formula  symmetry  system  theory  remark  result
CaSnSiO5  C2/c  (11-2) surface, ending in O over O and O  DFT (r2SCAN)  -  Δz of surface O (positive away from the slab center) -0.63 Å
Ra2AlCmO5  P21/m  -  DFT (r2SCAN)  -  3p-projected electron count per Al site in the occupied bands 0.8; barycentre of the filled part of the Al 3p band referenced to the valence band edge E_v -3.68 eV; number of electrons in occupied 6d states per curium atom 1.4; occupied Cm 6d band center relative to the VBM -3.30 eV; number of electrons in occupied 5f states per curium atom 7.2; occupied Cm 5f band center relative to the VBM -0.90 eV
Ba7Ir(BO3)6  R-3  -  r2SCAN shifted to the HSE06 gap  -  theoretical absorption threshold measured from the band-gap energy 0.85 eV; absorption threshold for vertical transitions at α = 10 μm⁻¹ 5.66 eV; coefficient of direct absorption for 589 nm light 0.025 per μm; ideal solar cell efficiency for a 0.5 μm thick absorber with direct absorption only 5.7 %
Sc8FeCu2  C2/m  -  DFT (r2SCAN)  -  second-order elastic constant C11 109 GPa; second-order elastic constant C12 44.6 GPa; second-order elastic constant C13 52.3 GPa; second-order elastic constant C22 127 GPa; second-order elastic constant C23 46.1 GPa; second-order elastic constant C33 115 GPa
zircon-type HfSiO4  -  Al at an interstitial site  r2SCAN with HSE06 band edges  -  E_ZPL (hole capture, initial charge 0) 6.20 eV; average phonon energy ⟨ħω⟩ for hole trapping at a defect of charge 0 74 meV; PL peak position for radiative hole capture by the 0 charge state 5.18 eV
Fe3PtNi3  I4mm  (100) facet, thickness t = 3.8 Å  DFT (r2SCAN)  -  density of electronic states g(E) within roughly 0.2 eV on either side of the Fermi level 0.780 states/eV per atom; spin polarization P close to the Fermi level -58.84 %; maximum spin magnetic moment on a single atom 3.255 μ_B
La2PdZn4Si3  P-4m2  -  DFT (r2SCAN)  -  real part of the dielectric function at 633 nm 5.9; imaginary part of the dielectric function at 633 nm 23
LuPdGe  P-62m  -  DFT (r2SCAN)  -  net spin moment 0.00 μ_B/atom
Cu2O  Pn-3m  interstitial H next to interstitial H  DFT (r2SCAN)  the host may rearrange around H_i–H_i(-2)  (0/2-) charge transition level above the VBM 0.91 eV
CaNb2F12  C2  -  r2SCAN+rVV10  without LO-TO splitting  maximum zone-center phonon frequency (no LO-TO splitting) 746 cm⁻¹
BaAu2SnSeS3  P1  n-type conduction  HSE06 with spin–orbit coupling  -  thermopower S with 1e+18 carriers/cm³ at 300 K -375 μV K⁻¹; thermopower S with 1e+19 carriers/cm³ at 300 K -187 μV K⁻¹; thermopower S with 1e+20 carriers/cm³ at 300 K -57 μV K⁻¹; thermopower S with 1e+21 carriers/cm³ at 300 K -47 μV K⁻¹
K2MnGeTe4  I-42m  -  r2SCAN+rVV10  -  EFG tensor eigenvalue V_zz for Te 53.0 ×10²¹ V/m²; EFG asymmetry parameter η at the Te site 0.33